Q: What does r2SCAN+rVV10 with HSE06 band edges give for CaCrO$_4$(100) [I4$_1$/amd] grown on CuGaS$_2$(101) [I$\bar{4}$2d]?
A: The valence band offset (film relative to the substrate) is -2.79 eV and the conduction band offset (film relative to the substrate) is -1.42 eV.

Task: estimate the r2SCAN+rVV10 with HSE06 band edges result for Pca21 HfO2(100) on R-3c Fe2O3(10-11).
Answer: valence band offset (film relative to the substrate) -0.66 eV and conduction band offset (film relative to the substrate) 1.93 eV

Q: What does r2SCAN+rVV10 with HSE06 band edges give for PbTiO$_3$(210) [P4mm] grown on SnSe(010) [Cmcm]?
A: The valence band offset (film relative to the substrate) is -2.05 eV and the conduction band offset (film relative to the substrate) is 0.32 eV.

Q: What does r2SCAN+rVV10 with HSE06 band edges give for ZnO(10$\bar{1}$0) [P6$_3$mc] grown on Cu$_2$HgSiSe$_4$(110) [Pmn2$_1$]?
A: The valence band offset (film relative to the substrate) is -1.37 eV and the conduction band offset (film relative to the substrate) is 0.114 eV.

Q: What does r2SCAN+rVV10 with dielectric-dependent hybrid r2SCAN band edges give for Ga$_2$AsP(100) [P$\bar{4}$m2] [zincblende (110)] grown on GaAs(110) [F$\bar{4}$3m] (remark: not checked against measurements)?
A: The valence band offset (film relative to the substrate) is -0.21 eV and the conduction band offset (film relative to the substrate) is 0.29 eV.

Q: What does r2SCAN+rVV10 with HSE06 band edges give for orthorhombic Ag2BaSnSe4 (010) on top of cubic GaAs (111)B?
A: The valence band offset (film relative to the substrate) is 0.84 eV and the conduction band offset (film relative to the substrate) is 0.41 eV.

Task: estimate the r2SCAN+rVV10 with HSE06 band edges result for SiSe$_2$(010) [Ibam] grown on CrSBr(001) [Pmmn].
Answer: valence band offset (film relative to the substrate) 0.68 eV and conduction band offset (film relative to the substrate) 1.60 eV

Q: What does r2SCAN+rVV10 with HSE06 band edges give for R-3 BaSnF6(01-12) on F-43m CdSe(110)?
A: The valence band offset (film relative to the substrate) is -4.50 eV and the conduction band offset (film relative to the substrate) is 1.86 eV.